First-principles data

Compound; Symmetry; Case; Functional; Remark; Result
ordered Pd4Se0.5S0.5; No. 81; uniaxial [100] strain of -0.8%; PBEsol; -; "density of states within about 0.2 eV of the Fermi energy 0.478 states/eV per atom; energy difference ΔE with respect to the unstrained lattice 0.425 meV atom⁻¹; longitudinal stress in uniaxial tension (+) or compression (−) -1.152 GPa"
SrNiAuCd; No. 160; (11-20) plane strained biaxially by +3%; TASK; -; "density of states within about 0.2 eV of the Fermi energy 0.374 states/eV per atom; Fermi-surface average of v_F 6.057 10⁵ m/s"
InSn; No. 123; under 2 GPa pressure; rMS-RPBEl; -; "density of states within about 0.2 eV of the Fermi energy 0.488 states/eV per atom; Fermi-surface average of v_F 12.23 10⁵ m/s"
Hf2VPt; No. 123; -; optB86b-vdW; -; "density of states within about 0.2 eV of the Fermi energy 1.032 states/eV per atom; Fermi-surface average of v_F 3.547 10⁵ m/s"
Ta2NbSi; No. 40; (010) plane strained biaxially by +0.5%; r2SCAN; -; "density of states within about 0.2 eV of the Fermi energy 1.007 states/eV per atom; energy difference ΔE with respect to the unstrained lattice 0.557 meV atom⁻¹; mean in-plane normal stress in the tension-positive convention 1.460 GPa"
LaAlGe; P6/mmm; on the lattice of LaGaGe; HSE06; -; density of states within about 0.2 eV of the Fermi energy 0.228 states/eV per atom
ordered Hf0.5Ti0.5SeTe; No. 156; (0001) plane strained biaxially by +2%; optB88-vdW; -; "density of states within about 0.2 eV of the Fermi energy 0.287 states/eV per atom; energy difference ΔE with respect to the unstrained lattice 6.519 meV atom⁻¹; mean in-plane normal stress in the tension-positive convention 2.010 GPa"
CrIr2Rh; No. 119; -; LDA; -; "density of states within about 0.2 eV of the Fermi energy 0.978 states/eV per atom; Fermi-surface average of v_F 4.200 10⁵ m/s; spin polarization near the Fermi level 21.14 %; highest spin moment of any atom 1.229 Bohr magnetons"
YScAu2Si2; No. 156; cell parameters taken from YScAu2Ge2; HSE06; doubtful: the average over energy may be far from the value at the Fermi level itself, and can even change the other way; density of states within about 0.2 eV of the Fermi energy 0.207 states/eV per atom
Y6C2NTe3; -; (010)-oriented film, film thickness ca. 11 Å, Miller–Bravais indices {11-20} in the hexagonal parent, Se substitution at the outermost Te positions; r2SCAN; -; density of states within about 0.2 eV of the Fermi energy 0.435 states/eV per atom
CoSn2; No. 140; [100] axis strained by +2.4%, remaining dimensions unchanged; LDA (VWN); -; density of states within about 0.2 eV of the Fermi energy 0.516 states/eV per atom
In2AlSb3; No. 139; -; rVV10; -; density of states within about 0.2 eV of the Fermi energy 0.606 states/eV per atom
TiV6Mn2; No. 12; -; r2SCAN+rVV10; -; density of states within about 0.2 eV of the Fermi energy 0.941 states/eV per atom
WSn2; No. 140; -; r2SCAN; -; "density of states within about 0.2 eV of the Fermi energy 0.432 states/eV per atom; direction-averaged Drude plasma frequency 3.326 eV; intraband plasma energy for polarisation parallel to the basal plane 3.489 eV; bulk resistivity × MFP, directional mean 23.21 10⁻¹⁶ Ω m²; ρλ figure of merit for basal-plane transport 21.92 10⁻¹⁶ Ω m²"
TiSi; No. 65; (010) facet, 8.3 Å slab; r2SCAN; -; density of states within about 0.2 eV of the Fermi energy 0.748 states/eV per atom
AlP; I4mm; -; LDA; -; "density of states within about 0.2 eV of the Fermi energy 0.302 states/eV per atom; Fermi-surface average of v_F 6.713 10⁵ m/s"
TiNbZn4; No. 216; -; HSE06; -; density of states within about 0.2 eV of the Fermi energy 0.623 states/eV per atom
RuIr3; No. 123; (110) facet, 7.6 Å slab; PBEsol; -; density of states within about 0.2 eV of the Fermi energy 1.438 states/eV per atom